HISS run on PtLi3 (space group Pmmm) finished: cell volume V = 58.48 Å³, number of formula units Z = 1, volume per atom = 14.62 Å³
SevenNet-l3i5 (machine-learned potential) run on Zr4CS (space group P2/m) finished: cell volume = 113.6 Å³, number of formula units Z = 1
PBE+D3(BJ) run on zirconium chloride ZrCl (space group No. 166) finished: volume of the unit cell (hexagonal axes, 12 atoms) = 266.1 Å³, volume per atom = 22.17 Å³
PET-OMat-S (machine-learned potential) run on intermetallic RhCo3 (space group No. 187) finished: unit cell volume (Z = 1) = 47.38 Å³
r²SCAN run on LaCo2SiGe (space group I4mm) finished: volume of the unit cell (10 atoms) = 165.1 Å³
r²SCAN run on tetragonal double perovskite Sr2CdWO6 finished: conventional cell volume (20 atoms) = 272.8 Å³
PET-MAD-S 1.6 (machine-learned potential) run on ordered PtGe0.25Si0.75 (space group No. 6) finished: cell volume (8 atoms) = 123.8 Å³
GGA-PBE run on BaVO3 (space group P63/mmc) finished: unit cell volume = 140.0 Å³, number of atoms in the cell = 10
HSE run on gamma-LiAlO2 finished: conventional cell volume = 166.6 Å³, number of formula units Z = 4
r²SCAN run on Li2PbGeS4 (space group I-42m) finished: unit cell volume = 335.4 Å³, number of formula units Z = 2
PET-OMat-S (machine-learned potential) run on intermetallic PtInPb (space group No. 129) finished: conventional cell volume (6 atoms) = 147.5 Å³, volume per atom = 24.58 Å³
r2SCAN+rVV10 run on Hf8TaTlGa2C6Bi2 (space group R-3m) finished: cell volume V (hexagonal axes) = 1003 Å³, number of formula units Z = 3, volume per atom = 16.71 Å³
PET-OMat-S (machine-learned potential) run on MnCo2 (space group Fd-3m) finished: volume of the unit cell = 295.0 Å³, number of atoms in the cell = 24, volume per atom = 12.29 Å³
r²SCAN run on sodium tantalum tungsten sulfide Na2Ta2WS6 (space group No. 36) finished: unit cell volume = 826.8 Å³, number of formula units Z = 4, volume per atom = 18.79 Å³
r²SCAN run on sodium silver iodide Na4AgI5 (space group No. 166) finished: unit cell volume (hexagonal axes) = 974.1 Å³, number of formula units Z = 3
GGA-PBEsol run on TaMn2 (space group P63/mmc) finished: cell volume = 152.1 Å³, number of formula units Z = 4, volume per atom = 12.67 Å³
r2SCAN0 run on LiNbO3-type ZnSnO3 (space group No. 161) finished: cell volume (hexagonal axes, Z = 6) = 331.7 Å³
LDA run on VIr3 (space group Pm-3m) finished: cell volume V (4 atoms) = 53.44 Å³
PET-OMat-S (machine-learned potential) run on Zr2HfGa5 (space group I4mm) finished: volume of the conventional unit cell = 291.2 Å³, number of atoms in the cell = 16
r2SCAN+rVV10 run on cesium lithium lead sulfide CsLiPbS2 (space group No. 12) finished: unit cell volume (Z = 4) = 607.0 Å³
r2SCAN+rVV10 run on C15 TaV2 finished: unit cell volume = 355.0 Å³, number of atoms in the cell = 24, volume per atom = 14.79 Å³
GGA-PBEsol run on Ba2SrCaSe2S2 (space group No. 10) finished: unit cell volume = 236.7 Å³, number of atoms in the cell = 8
N12 run on ZnCo3Te4O12 (space group No. 2) (remark: not the ground state) finished: cell volume (Z = 1) = 232.5 Å³
HSE12s run on intermetallic La4IrIn3 (space group No. 25) finished: conventional cell volume = 245.3 Å³, number of formula units Z = 1